{"compound": "MgAs2", "space_group": "I4122", "method": "GGA-PBEsol", "stiffness matrix element C13 [GPa]": 31.59, "stiffness matrix element C33 [GPa]": 85.70, "stiffness matrix element C44 [GPa]": 22.49, "Poisson's ratio (Hill)": 0.324}
{"compound": "Pd3V2S8", "space_group": "P-3m1", "method": "rVV10", "stiffness matrix element C13 [GPa]": 15.05, "stiffness matrix element C33 [GPa]": 23.76, "stiffness matrix element C44 [GPa]": 10.73, "Poisson's ratio (Hill)": 0.312}
{"compound": "Al1 Cd2 Li1 Se4", "space_group": "I-4", "method": "HSE06", "stiffness matrix element C13 [GPa]": 36.14, "stiffness matrix element C33 [GPa]": 59.24, "stiffness matrix element C44 [GPa]": 24.16, "Poisson's ratio (Hill)": 0.318, "longitudinal sound velocity vl (polycrystalline) [km s⁻¹]": 3.869, "isotropic aggregate VS [km s⁻¹]": 1.998}
{"compound": "S3 Te1 V1 Zr1", "space_group": "P3m1", "method": "rVV10", "stiffness matrix element C13 [GPa]": 11.09, "stiffness matrix element C33 [GPa]": 43.91, "stiffness matrix element C44 [GPa]": 9.94, "max. atomic spin moment ms [Bohr magnetons]": 1.189, "Poisson's ratio (Hill)": 0.267}
{"compound": "Co2 Cu3 Pt1", "space_group": "P-6m2", "method": "GGA-PBEsol", "stiffness matrix element C13 [GPa]": 111.7, "stiffness matrix element C33 [GPa]": 324.9, "stiffness matrix element C44 [GPa]": 52.11, "max. atomic spin moment ms [Bohr magnetons]": 1.702, "Poisson's ratio (Hill)": 0.329, "longitudinal sound velocity vl (polycrystalline) [km s⁻¹]": 5.146}
{"compound": "Al3 Ga2 In2 N7", "space_group": "R3m", "method": "GGA-PBEsol", "stiffness matrix element C13 [GPa]": 89.20, "stiffness matrix element C33 [GPa]": 374.9, "stiffness matrix element C44 [GPa]": 70.02, "Poisson's ratio (Hill)": 0.288, "hardness (Vickers, empirical estimate) [GPa]": 12.89, "longitudinal sound velocity vl (polycrystalline) [km s⁻¹]": 7.304}
{"compound": "Cr1 F6 Pb1", "space_group": "R-3", "method": "GGA-PBEsol", "stiffness matrix element C13 [GPa]": 8.80, "stiffness matrix element C33 [GPa]": 34.36, "stiffness matrix element C44 [GPa]": 20.86, "Poisson's ratio (Hill)": 0.126, "longitudinal sound velocity vl (polycrystalline) [km s⁻¹]": 2.173, "isotropic aggregate VS [km s⁻¹]": 1.421}
{"compound": "Au3Zn", "space_group": "P-6m2", "method": "optB88-vdW", "stiffness matrix element C13 [GPa]": 124.8, "stiffness matrix element C33 [GPa]": 228.5, "stiffness matrix element C44 [GPa]": 42.02, "Poisson's ratio (Hill)": 0.397, "longitudinal sound velocity vl (polycrystalline) [km s⁻¹]": 3.535, "isotropic aggregate VS [km s⁻¹]": 1.462}